DFT results

| Crystal | Space group | System | Theory | Result |
|---|---|---|---|---|
| ZnInGaO4 | Cmcm, No. 63 | Zn 2p core-level photoemission, reference: zinc, in space group 194 | DFT (r2SCAN) | E_B referred to the valence-band maximum (VBM) 1020.01 eV; XPS binding energy shift -1.79 eV; initial-state BE shift -3.87 eV; BE shift due to core-hole screening 2.07 eV |
| grossite CaAl4O7 | - | O 1s core-level photoemission | hybrid DFT (HSE06) | E_B referred to the valence-band maximum (VBM) 527.48 eV |
| ZnBe2S3 | Fdd2, No. 43 | Zn 2p core-level photoemission, reference: zinc, in space group 194 | DFT (r2SCAN) | E_B referred to the valence-band maximum (VBM) 1020.83 eV; XPS binding energy shift -0.97 eV; initial-state BE shift -2.19 eV; BE shift due to core-hole screening 1.22 eV |
| orthorhombic BaTiO3 | - | Ti 2p3/2 core-level photoemission | hybrid DFT (HSE06) | E_B referred to the valence-band maximum (VBM) 455.36 eV |
| SrAg2P4O12 | P4/nbm, No. 125 | Sr 3d5/2 core-level photoemission | hybrid DFT (HSE06) | E_B referred to the valence-band maximum (VBM) 130.49 eV |
| V2Se9 | C2/c, No. 15 | Se 3d5/2 core-level photoemission | hybrid DFT (HSE06) | E_B referred to the valence-band maximum (VBM) 53.15 eV |
| Cu2CdGeTe4 | I-42m | Cu 2p3/2 core level | hybrid DFT (HSE06) | E_B referred to the valence-band maximum (VBM) 930.11 eV |
| 2H delafossite YCuO2 | - | Y 3d core-level photoemission, reference: yttrium, in space group 194 | DFT (r2SCAN) | E_B referred to the valence-band maximum (VBM) 156.12 eV; XPS binding energy shift 0.32 eV; initial-state BE shift -1.89 eV; BE shift due to core-hole screening 2.21 eV |
| SiSe2 | P21/c, No. 14 | Si 2p3/2 core-level photoemission | hybrid DFT (HSE06) | E_B referred to the valence-band maximum (VBM) 99.90 eV |
| mullite-type Bi2Al4O9 | - | O 1s core-level photoemission, reference: IrO2, in space group 136 | DFT (r2SCAN) | E_B referred to the valence-band maximum (VBM) 528.56 eV; XPS binding energy shift -1.44 eV; initial-state BE shift -3.46 eV; BE shift due to core-hole screening 2.02 eV |
| ZrSe3 | Cmcm, No. 63 | Se 3d5/2 core-level photoemission | hybrid DFT (HSE06) | E_B referred to the valence-band maximum (VBM) 53.01 eV |